First-principles data

With r²SCAN+rVV10, we obtain for monolayer MoTe2 on NbN(100) an interfacial spacing of 2.939 Å, a work function Φ of the contact of 3.130 eV and a vacuum level (VL) shift due to the added sheet of 0.801 eV. With r²SCAN+rVV10, we obtain for the SrF2(110)/RuAl(110) interface an interfacial separation of 2.34 Å. With r²SCAN+rVV10, we obtain for the SrHfO3(001)/Sb(0001) interface an interfacial separation of 1.94 Å. Calculations on the La2SiO5(100)/Rh(001) interface with r²SCAN+rVV10 yield an interfacial separation of 2.28 Å. With r²SCAN+rVV10, we obtain for CuZn(110) on BaO-ended BaTiO3(001) (cubic perovskite structure) an interfacial separation of 2.88 Å. Calculations on Zr(0001) on TiN(001) (rock salt structure) with r²SCAN+rVV10 yield an interfacial separation of 2.24 Å. With r²SCAN+rVV10, we obtain for the ZnTiO3(10−14)/Pt(111) interface an interfacial separation of 1.68 Å. With r²SCAN+rVV10, we obtain for the zinc blende-structured SiC(110)/Ru(0001) interface an interfacial separation of 1.95 Å. With r²SCAN+rVV10, we obtain for the ZrSiO4(100)/Ir(001) interface an interfacial separation of 1.92 Å. Calculations on the BaO(110)/RuAl(110) interface with r²SCAN+rVV10 yield an interfacial separation of 1.23 Å. With r²SCAN+rVV10, we obtain for the Ta3N5(110)/Ni(001) interface an interfacial separation of 1.50 Å. With r²SCAN+rVV10, we obtain for the CeO2(110)/Rh(111) interface an interfacial separation of 2.06 Å. Calculations on the TaSi2(10−11)/Ce(001) interface with r²SCAN+rVV10 yield an interfacial separation of 1.50 Å. Calculations on NiAl(110) on BaO(001) (rock salt structure) with r²SCAN+rVV10 yield an interfacial separation of 2.52 Å. With r²SCAN+rVV10, we obtain for the HfC(110)/NiAl(110) interface an interfacial separation of 2.07 Å. With r²SCAN+rVV10, we obtain for the LaPO4(001)/CuZn(110) interface an interfacial separation of 2.03 Å. Calculations on the tetragonal zirconia-structured HfO2(101)/Sn(100) interface with r²SCAN+rVV10 yield an interfacial separation of 2.35 Å. Calculations on the polar orthorhombic hafnia-structured HfO2(110)/CuZn(110) interface with r²SCAN+rVV10 yield an interfacial separation of 2.15 Å. With r²SCAN+rVV10, we obtain for the anatase-structured TiO2(001)/Pd(001) interface an interfacial separation of 1.72 Å. With r²SCAN+rVV10, we obtain for the baddeleyite-structured ZrO2(111)/Ag(111) interface an interfacial separation of 2.20 Å. Calculations on the rutile-structured GeO2(100)/Pt(001) interface with r²SCAN+rVV10 yield an interfacial separation of 2.32 Å. Calculations on the BaO(001)/Ag(111) interface with r²SCAN+rVV10 yield an interfacial separation of 2.99 Å. Calculations on Ru(0001) on BeAl2O4(100) (olivine structure) with r²SCAN+rVV10 yield an interfacial separation of 2.06 Å. With r²SCAN+rVV10, we obtain for the PbF2(110)/Rh(001) interface an interfacial separation of 2.16 Å.